Within r2SCAN meta-GGA, Al2NiZr [Pnma, orthorhombic] is found to have a main component Vzz of the EFG tensor at Zr of -5.44 ×10²¹ V/m², a Zr quadrupolar asymmetry parameter ηQ of 0.63, a magnitude of the Zr quadrupole coupling constant of 23.2 MHz, a highest NQR transition frequency for Zr of 6.52 MHz, a main component Vzz of the EFG tensor at Ni of 4.46 ×10²¹ V/m² and a Ni quadrupolar asymmetry parameter ηQ of 0.22.
Br2FK [P4/mmm, tetragonal] was studied in r²SCAN+rVV10, where its E_hull equals 25 meV atom⁻¹, its cohesive energy equals 2.66 eV per atom and its mass density equals 3.41 g/cc.
The I_Te defect (site 2 of 2) in mitrofanovite Pt3Te4 [R-3m, rhombohedral] (1 in 16) was studied in r²SCAN+D3(BJ), where its cell length a equals 3.995 Å, its lattice parameter c equals 36.08 Å, its average nearest-neighbor distance at the 3-coordinate dopant site equals 2.780 Å and its ΔV_atom/V_atom equals 0.707 %.
Within r2SCAN meta-GGA, MgTa2Ru5B2 [P4/mbm] is found to have a main component Vzz of the EFG tensor at Mg of -0.36 ×10²¹ V/m², a Mg quadrupolar asymmetry parameter ηQ of 0.00, a magnitude of the Mg quadrupole coupling constant of 1.71 MHz, a highest NQR transition frequency for Mg of 0.513 MHz, a main component Vzz of the EFG tensor at Ta of 3.63 ×10²¹ V/m² and a Ta quadrupolar asymmetry parameter ηQ of 0.90.
HfNbCoSi2 [C2/m] was studied in r2SCAN meta-GGA, where its fractional change in magnetic moment per fractional change in volume equals 3.51 and its bulk modulus −V(∂P/∂V) equals 188 GPa.
ordered TiGe0.5Si1.5 [Pmmn, orthorhombic] was studied in r2SCAN meta-GGA, where its elastic constant C44 equals 119 GPa, its elastic constant C55 equals 105 GPa and its elastic constant C66 equals 132 GPa.
Within r²SCAN+U, FeIn2Na3O6 [C2/m, monoclinic] is found to have an energy separation to the next valence band of the same spin of 0.01 eV.
Within r²SCAN+SOC, Ca2Ge2Mn2N [C2/m, monoclinic] is found to have a magnetocrystalline anisotropy K of 0.087 MJ/m³ and an E_MAE of 0.034 meV per magnetic atom.
Within r2SCAN meta-GGA, V6CS2 [C2/m] is found to have an elastic constant C46 of -16.7 GPa.
Within r2SCAN meta-GGA, Cu2Ga4Zr3 [C2/m, monoclinic] is found to have an elastic constant C46 of 3.2 GPa.
SSe3Te2Ti3 [P3m1, trigonal] was studied in rVV10 (remark: without LO-TO splitting), where its highest Γ-point phonon frequency equals 316 cm-1.
Within MACE-MPA-0 (machine-learned potential), Nb8NiPt3 [C2/m, monoclinic] is found to have an average volume per atom of 17 A^3/atom.
Within DFT-LDA, the (11-20) surface of GeO6PbTe [P312, trigonal] (5.1 Å film) is found to have a VBM depth below vacuum of 6.7 eV.
The F_Se defect in SeTe [P1, triclinic] (site 1a at 0.5 0.23 0.68) was studied in DD-RSH-CAM, where its trap level Et − Ev (0/1+) equals 0.48 eV, its trap depth Ec − Et (0/1+) equals 0.41 eV, its trap level Et − Ev (1-/0) equals 0.53 eV and its trap depth Ec − Et (1-/0) equals 0.35 eV.
FrNaS [P4/nmm, tetragonal] was studied in r²SCAN+rVV10, where its average partial charge on francium by Bader partitioning equals 0.74 e, its average partial charge on sodium by Bader partitioning equals 0.82 e and its average partial charge on sulfur by Bader partitioning equals -1.56 e.
A (100)-oriented film of Cu5Pd7 (about 7 Å thick ({10-10} on the underlying hexagonal axes)) was studied in HSE06 hybrid DFT, where its calculated band gap equals 0.0 eV.